Simulation summary

CrTe3 (chromium tritelluride) in P21/m, no. 11 by MS1 (remark: another spin order may be lower) → net moment per formula unit 1.98 μB
Mn2O3Br in Pnma, no. 62 by r2SCAN+U → net moment per formula unit 0.00 μB
TlTi3 in Pm-3m, no. 221 by r²SCAN → net moment per formula unit 4.83 μB
ZnGeN2 (zinc germanium nitride) in Pmc21, no. 26 by HSE → net moment per formula unit 0.00 μB
UO3 (uranium trioxide) in P4/mbm, no. 127 by HSE → net moment per formula unit 0.00 μB
InScTe3 in R3m, no. 160 by vdW-DF-cx → net moment per formula unit 0.00 μB
IrKS2 in R-3m, no. 166 by r2SCAN+rVV10 → net moment per formula unit 0.00 μB
Mn3O5B in Pbam, no. 55 by r2SCAN+U → net moment per formula unit 0.00 μB
Al2MgNa4GeO8 in Pc, no. 7 by r²SCAN → net moment per formula unit 0.00 μB
CuAgCo2 in I4/mmm, no. 139 by optB86b-vdW+SOC (remark: another spin order may be lower) → net moment per formula unit 3.46 μB
IrCa3 in Pnma, no. 62 by r²SCAN → net moment per formula unit 0.00 μB
InPaF8 in P-4 by r2SCAN+rVV10 → net moment per formula unit 0.00 μB